{"compound": "CoV2S4", "space_group": "C2/m, No. 12", "method": "r²SCAN", "mean Bader charge (Co) [e]": 0.93, "mean Bader charge (V) [e]": 1.51, "mean Bader charge (S) [e]": -0.99}
{"compound": "Y8RuIn2", "space_group": "C2/m, No. 12", "method": "r²SCAN", "mean Bader charge (Y) [e]": 1.10, "mean Bader charge (Ru) [e]": -3.66, "mean Bader charge (In) [e]": -2.59}
{"compound": "SrRuO4", "space_group": "I4_1/a, No. 88", "method": "r²SCAN", "mean Bader charge (Sr) [e]": 1.69, "mean Bader charge (Ru) [e]": 2.16, "mean Bader charge (O) [e]": -0.96}
{"compound": "Mg3Ag12Al", "space_group": "P4/mmm, No. 123", "method": "r²SCAN", "mean Bader charge (Mg) [e]": 1.57, "mean Bader charge (Ag) [e]": -0.47, "mean Bader charge (Al) [e]": 0.98}
{"compound": "Ba2TaMoO6", "space_group": "Fm-3m, No. 225", "method": "r2SCAN+U", "mean Bader charge (Ba) [e]": 1.59, "mean Bader charge (Ta) [e]": 2.95, "mean Bader charge (Mo) [e]": 2.00, "mean Bader charge (O) [e]": -1.35}
{"compound": "K2Bi(IO3)5", "space_group": "Aem2", "method": "r²SCAN", "mean Bader charge (K) [e]": 0.89, "mean Bader charge (Bi) [e]": 2.14, "mean Bader charge (I) [e]": 2.69, "mean Bader charge (O) [e]": -1.16}
{"compound": "V4Ni2N", "space_group": "Fd-3m", "method": "r²SCAN", "mean Bader charge (V) [e]": 0.97, "mean Bader charge (Ni) [e]": -1.04, "mean Bader charge (N) [e]": -1.78}
{"compound": "K4NaAuP2", "space_group": "P6_3/mmc, No. 194", "method": "r2SCAN+rVV10", "mean Bader charge (K) [e]": 0.72, "mean Bader charge (Na) [e]": 0.82, "mean Bader charge (Au) [e]": -0.88, "mean Bader charge (P) [e]": -1.41}
{"compound": "Hf2TiNi2Rh2As4", "space_group": "Pm, No. 6", "method": "r²SCAN", "mean Bader charge (Hf) [e]": 1.73, "mean Bader charge (Ti) [e]": 1.43, "mean Bader charge (Ni) [e]": -0.22, "mean Bader charge (Rh) [e]": -0.69, "mean Bader charge (As) [e]": -0.77}
{"compound": "BaSe3 (barium triselenide)", "space_group": "Pc, No. 7", "method": "r2SCAN+rVV10", "mean Bader charge (Ba) [e]": 1.47, "mean Bader charge (Se) [e]": -0.49}
{"compound": "RhAuZn", "space_group": "P6_3/mmc, No. 194", "method": "r²SCAN", "mean Bader charge (Rh) [e]": -0.23, "mean Bader charge (Au) [e]": -0.31, "mean Bader charge (Zn) [e]": 0.54}
{"compound": "Rb2NbF6", "space_group": "P-3m1, No. 164", "method": "r²SCAN", "mean Bader charge (Rb) [e]": 0.92, "mean Bader charge (Nb) [e]": 2.70, "mean Bader charge (F) [e]": -0.76}
{"compound": "Ca3Au3Ga2", "space_group": "Cmcm", "method": "r²SCAN", "mean Bader charge (Ca) [e]": 1.41, "mean Bader charge (Au) [e]": -1.41, "mean Bader charge (Ga) [e]": 0.00}
{"compound": "SbB2O4F", "space_group": "P3_2, No. 145", "method": "r²SCAN", "mean Bader charge (Sb) [e]": 2.11, "mean Bader charge (B) [e]": 2.45, "mean Bader charge (O) [e]": -1.53, "mean Bader charge (F) [e]": -0.87}
{"compound": "Ba8As3PBr4", "space_group": "R-3m, No. 166", "method": "r2SCAN+rVV10", "mean Bader charge (Ba) [e]": 1.36, "mean Bader charge (As) [e]": -1.87, "mean Bader charge (P) [e]": -1.90, "mean Bader charge (Br) [e]": -0.85}
{"compound": "C8H9NOS", "space_group": "P-1, No. 2", "method": "r2SCAN+rVV10", "mean Bader charge (C) [e]": 0.19, "mean Bader charge (H) [e]": 0.11, "mean Bader charge (O) [e]": -1.16, "mean Bader charge (N) [e]": -1.33, "mean Bader charge (S) [e]": -0.03}
{"compound": "Ba4PbAt4", "space_group": "C2/m, No. 12", "method": "r2SCAN+rVV10", "mean Bader charge (Ba) [e]": 1.32, "mean Bader charge (Pb) [e]": -2.12, "mean Bader charge (At) [e]": -0.79}
{"compound": "CaMg6In4", "space_group": "P-6m2", "method": "r²SCAN", "mean Bader charge (Ca) [e]": 1.40, "mean Bader charge (Mg) [e]": 1.38, "mean Bader charge (In) [e]": -2.42}
{"compound": "MnAuSn", "space_group": "F-43m", "method": "r²SCAN", "mean Bader charge (Mn) [e]": 0.92, "mean Bader charge (Au) [e]": -1.34, "mean Bader charge (Sn) [e]": 0.42}
{"compound": "Eu3Rh8B6", "space_group": "Fmmm, No. 69", "method": "r²SCAN", "mean Bader charge (Eu) [e]": 1.37, "mean Bader charge (Rh) [e]": -0.44, "mean Bader charge (B) [e]": -0.10}
{"compound": "Ni4Pt2Ga", "space_group": "P1, No. 1", "method": "r²SCAN", "mean Bader charge (Ni) [e]": 0.13, "mean Bader charge (Pt) [e]": -0.59, "mean Bader charge (Ga) [e]": 0.65}
{"compound": "Sc4NiRh2Au", "space_group": "R-3m, No. 166", "method": "r²SCAN", "mean Bader charge (Sc) [e]": 1.57, "mean Bader charge (Ni) [e]": -1.24, "mean Bader charge (Rh) [e]": -1.72, "mean Bader charge (Au) [e]": -1.62}
{"compound": "Li2Fe(PO4)2", "space_group": "P-1, No. 2", "method": "r2SCAN+U", "mean Bader charge (Li) [e]": 0.91, "mean Bader charge (Fe) [e]": 2.07, "mean Bader charge (P) [e]": 3.88, "mean Bader charge (O) [e]": -1.45}
{"compound": "PuH2", "space_group": "Fm-3m", "method": "r²SCAN", "mean Bader charge (Pu) [e]": 1.42, "mean Bader charge (H) [e]": -0.71}